Al3P2Sb (P3m1) by TPSS -> unit cell volume (Z = 1) 140.9 Å³
shandite-type Pd3Pb2S2 by r2SCAN+rVV10 -> conventional cell volume (hexagonal axes, 21 atoms) 427.4 Å³, volume per atom 20.35 Å³
Na2BaMgN2O8 (P-3) by PBE -> cell volume (Z = 1) 164.6 Å³
CNTSe (I-4) by PBEsol -> unit cell volume 343.4 Å³, number of formula units Z 2
hexagonal Pd2Ge by LDA -> cell volume 129.5 Å³, number of formula units Z 3
Al5InP6 (P31m) by GFN1-xTB (tight binding) -> volume of the unit cell (12 atoms) 267.4 Å³
Nb3AsS6 (P6_322) by r2SCAN -> unit cell volume (20 atoms) 380.4 Å³
SrSiF6 (I4/m) by PBE -> cell volume 279.2 Å³, number of atoms in the cell 16, volume per atom 17.45 Å³
WTaC2 (P-6) by PBEsol -> unit cell volume 136.7 Å³, number of atoms in the cell 12, volume per atom 11.39 Å³
K2ZnGeS4 (P4_2/nnm) by r2SCAN+rVV10 -> unit cell volume (16 atoms) 359.8 Å³
CaSiP2 (I-42d) by PET-OMat-S (machine-learned potential) -> cell volume (Z = 4) 349.6 Å³
NaBiWO4(SeO4) (I-4) by r2SCAN -> cell volume V 312.7 Å³, number of atoms in the cell 24
RaTaO2N (P4/mmm) by r2SCAN+rVV10 -> unit-cell volume (5 atoms) 70.70 Å³
LiBa2RuO6 (Fm-3m) by WC -> volume of the unit cell 515.7 Å³, number of atoms in the cell 40
Ti3C2P (P63/mmc) by PBEsol -> cell volume V 137.3 Å³, number of formula units Z 2
SrRhIrGe2 (I-4m2) by PET-OMat-S (machine-learned potential) -> unit-cell volume (10 atoms) 195.4 Å³
CoSn (C2/m) by MACE-MPA-0 (machine-learned potential) -> unit cell volume (Z = 8) 261.9 Å³
CuPt-ordered In2AsSb by PBEsol -> cell volume V (hexagonal axes, 12 atoms) 376.4 Å³
Cu4InSn2Sb (Pmm2) by r2SCAN -> cell volume 145.7 Å³, number of formula units Z 1
Li16Mn7HfTe8O48 (R3) by r2SCAN+U -> unit cell volume (hexagonal axes) 2292 Å³, number of formula units Z 3
NbCoRuSi2 (I-4m2) by HSE06 -> unit cell volume 136.0 Å³, number of formula units Z 2
LaO3 (Cmcm) by PET-MAD-S 1.6 (machine-learned potential) -> unit-cell volume (Z = 4) 213.7 Å³
YRhTe (F-43m) by OFR2 -> conventional cell volume (12 atoms) 269.0 Å³
Li2PtSi3 (P63/mmc) by BEEF-vdW -> cell volume V 175.7 Å³, number of formula units Z 2
Na2SrGdF8 (I-4m2) by r2SCAN -> unit cell volume 340.6 Å³, number of atoms in the cell 24
Li5InB4 (P2/m) by r2SCAN -> cell volume V 130.3 Å³, number of atoms in the cell 10
GeSi11 (P31m) by PBEsol -> volume of the unit cell 242.8 Å³, number of atoms in the cell 12, volume per atom 20.23 Å³
NiGaAl (F-43m) by PBEsol -> unit cell volume (Z = 4) 176.7 Å³, volume per atom 14.73 Å³
Rb2Pd3Se4 (Fddd) by PET-OMAD-S (machine-learned potential) -> volume of the unit cell (Z = 8) 1901 Å³
Ba2Pd7ZnP3 (I-4m2) by r2SCAN -> unit cell volume 483.1 Å³, number of atoms in the cell 26
Al4AsSb3 (Amm2) by r2SCAN -> unit-cell volume 444.9 Å³, number of formula units Z 2
Rb2LiRhBr6 (P-3m1) by PBEsol -> unit cell volume (Z = 1) 292.9 Å³, volume per atom 29.29 Å³